DFT results

[r²SCAN+rVV10] AuSn4Te2Se (P2/m, no. 10): number of electrons in occupied 5s states per Te atom = 1.8, tellurium 5s band centre (filled states only, Fermi level at zero) = -11.66 eV, number of electrons in occupied 5p states per Te atom = 4.2, tellurium 5p band centre (filled states only, Fermi level at zero) = -3.24 eV, number of electrons in occupied 4p states per Se atom = 4.4, selenium 4p band centre (filled states only, Fermi level at zero) = -3.85 eV
[r2SCAN meta-GGA] Cu12Al3Ge (P4/mmm, no. 123): Drude plasma energy ħΩ_p = 7.61 eV, Fermi velocity vF (rms) = 9.96 ×10⁵ m/s, resistivity–mean free path product (ρλ) = 8.68 ×10⁻¹⁶ Ω m², ωp,min = 7.30 eV, ωp,max = 7.77 eV, product of bulk resistivity and mean free path (ρ0λ) along the optimal axis = 8.30 ×10⁻¹⁶ Ω m²
[r²SCAN+rVV10] wurtz-stannite AgCd2GaS4 (010) covered by cubic HfC (100): shortest nearest-neighbor distance across the interface = 2.40 Å, interface dipole Δ = -1.09 eV
[r2SCAN meta-GGA] LaMg5Ga2 (Immm): width of the hyperbolic region = 0.00 eV, ⟨ε2^inter⟩ (800–2500 nm) = 36
[PET-OMat-S (machine-learned potential)] La2V2B3 (C2/m): incompressibility = 83 GPa
[r2SCAN meta-GGA] Co24Pt5 (I-43m): D(EF) = 0.87 per eV per atom
[r²SCAN+rVV10] C15H16INO (P-1, no. 2): hole mass 14° off the (010) normal = 6.1 m_e, effective mass of holes in a direction inclined at 23° to [1−1−1] = 8.6 m_e, effective mass of holes in a direction inclined at 8° to [101] = 34 m_e
[r²SCAN+rVV10] CsRb2AlBi2 (Ibam): electron DOS mass mde = 0.12 m_e, 300 K effective density of conduction-band states NC = 1e+18 per cm³, spacing of the two lowest CBs = 1.17 eV, effective hole mass = 0.83 m_e, effective hole mass for density of states calculations = 1.3 m_e, valence band effective density of states Nv at 300 K = 3.7e+19 per cm³
[r²SCAN+U] BaGa3Cr9O19 (P6_3mc, no. 186): incompressibility = 186 GPa
[r2SCAN meta-GGA] TaWMo2 (P4/mmm, no. 123): CIE 1976 lightness = 78, color coordinate a* = 4, b* = 0.00, CIELAB chroma C* = 4
[DFT (PBEsol)] Hf5Nb3In4 (Cm) (remark: doubtful: it relaxed to a cell whose proportions differ from the given one's by over 8%): cell volume per atom = 20.1 Å3/atom
[r²SCAN+rVV10 and r²SCAN] K2Pd3Se4 (Fddd, no. 70): electron–LO-phonon coupling constant αe = 1.07, electron-polaron binding energy Eb = 15 meV, electron polaron mass = 0.81 m_e, valence-band Fröhlich constant = 1.52, polaron binding energy Ep (holes) = 22 meV
[PBEsol+DMFT] Mn2NiZnC (P4/mmm, no. 123): maximum PM-phase persistent d-shell moment = 2.024 Bohr magnetons, maximum equal-time d-shell moment = 2.652 Bohr magnetons
[r²SCAN+SOC] InGa2P2Sb(100) (Imm2, no. 44), 8.1 Å film: surface ionization energy = 4.95 eV
[r²SCAN+rVV10] a-Ge-Ti-O (cation ratio Ge:Ti = 51:49) (remark: a learned potential made the glass; this method failed its lab check; its conductivities tend to be low): κAF(100 K) = 0.425 W m⁻¹ K⁻¹, κAF(150 K) = 0.573 W m⁻¹ K⁻¹, κAF(200 K) = 0.674 W m⁻¹ K⁻¹, κAF(250 K) = 0.747 W m⁻¹ K⁻¹, κAF(400 K) = 0.873 W m⁻¹ K⁻¹, κAF(500 K) = 0.916 W m⁻¹ K⁻¹
[r²SCAN+rVV10 shifted to the HSE06 gap] Al2BiP (I-42d, no. 122): calculated onset–gap separation (E_onset − E_gap) = 0.76 eV, photon energy at which the direct absorption coefficient reaches 10 μm⁻¹ = 2.61 eV, α at 589 nm (direct transitions only) = 0.53 per μm, theoretical maximum power conversion efficiency of a 0.5 μm thick solar cell from direct absorption = 12.2 %
[PET-OMAD-S+D3(BJ) (machine-learned potential)] ZrAs2O6F2 (P-3m1), at 8 GPa: lowest Γ-point phonon frequency excluding acoustic modes (imaginary reported as negative) = -30.89 cm^-1
[r2SCAN meta-GGA] PrRe2 (P63/mmc): Drude plasma energy ħΩ_p = 3.50 eV, Fermi velocity vF (rms) = 3.47 ×10⁵ m/s, resistivity–mean free path product (ρλ) = 16.2 ×10⁻¹⁶ Ω m², ωp,min = 3.28 eV, ωp,max = 3.61 eV, product of bulk resistivity and mean free path (ρ0λ) along the optimal axis = 15.3 ×10⁻¹⁶ Ω m²
[r²SCAN+rVV10] BaBiAuTe3 (P2_1/m, no. 11): absolute value of the nuclear quadrupole coupling constant of bismuth = 131 MHz, highest Bi NQR frequency = 21.9 MHz
[r²SCAN+SOC] K3Au3Sb2 (R-3m): magnitude of the valence-band spin splitting = 0.00 meV, valence-band spin-splitting constant = 0.00 eV Å, conduction-band spin splitting = 0.00 meV, linear spin-splitting coefficient of the conduction band = 0.00 eV Å
[r2SCAN meta-GGA] Sc2V3Si4 (P2_1/c, no. 14): number of electrons in occupied 3d states per Sc atom = 2.1, scandium 3d band centre (filled states only, Fermi level at zero) = -2.10 eV, number of electrons in occupied 3d states per V atom = 4.1, vanadium 3d band centre (filled states only, Fermi level at zero) = -1.71 eV, number of electrons in occupied 3p states per Si atom = 3.1, silicon 3p band centre (filled states only, Fermi level at zero) = -3.27 eV
[HLE16] sodium hydrogen difluoride (Pnnm, no. 58): calculated bandgap energy = 10.18 eV
[r2SCAN meta-GGA] Ba3Zn8In3 (Immm, no. 71): nearest-neighbour spacing d(Zn–Zn) = 2.67 Å, shortest Zn–In distance = 2.81 Å, nearest-neighbour spacing d(In–In) = 3.15 Å, shortest Ba–Zn distance = 3.35 Å
[r2SCAN meta-GGA] Sr3Au4Sn4 (Immm), (114) surface, ending in Au over Au and Sn: isotropic surface stress f (tensile positive) = 0.5 N/m
[rev-vdW-DF2] V3Mo (Cmcm), (110) surface, 9.8 Å film (remark: doubtful: it includes the strain energy of another functional's geometry): specific surface energy = 3.04 J/m2
[r2SCAN meta-GGA] Ba2Au3GaGe4 (P-4m2, no. 115): DOS at EF with SOC = 0.38 per eV per atom
[r²SCAN+rVV10] Mg2Al2Te2Se3 (P-3m1, no. 164), at 600 K: median mean free path of heat carriers = 12 nm, median group velocity vg of the heat carriers = 2.0 km s⁻¹, median phonon lifetime (heat-carrying modes) = 5.4 ps
[r2SCAN meta-GGA] Mg2NiIn3 (Cmcm): absolute value of the nuclear quadrupole coupling constant of nickel = 4.88 MHz, highest Ni NQR frequency = 2.57 MHz
[r2SCAN meta-GGA] Mo2CoPt (Pmmm, no. 47): cell volume per atom = 14.2 Å3/atom
[r²SCAN+rVV10] C14H26N2O12Zn (P-1, no. 2): Bader partial charge averaged over N sites = -1.34 e, Bader partial charge averaged over H sites = 0.43 e, Bader partial charge averaged over Zn sites = 1.39 e, Bader partial charge averaged over C sites = 0.39 e, Bader partial charge averaged over O sites = -1.27 e
[HSE06 hybrid DFT] ordered BeS0.5Te0.5 (Pmc2_1, no. 26): calculated direct gap Eg,dir = 2.955 eV
[r²SCAN+rVV10] Y6Sb2AsTe3 (C2/m, no. 12): DOS at EF with SOC = 0.34 per eV per atom